Calculated properties

tetragonal Sr2Au3ZnGe4 in #115 was studied in r²SCAN, where its EFG Vzz (Sr) equals 2.75 ×10²¹ V/m², its (Vxx − Vyy)/Vzz at the Sr site equals 0.20, its unsigned quadrupole coupling constant (QCC) of Sr equals 20.3 MHz, its highest-frequency Sr NQR line equals 3.37 MHz, its EFG Vzz (Zn) equals -2.68 ×10²¹ V/m² and its (Vxx − Vyy)/Vzz at the Zn site equals 0.00.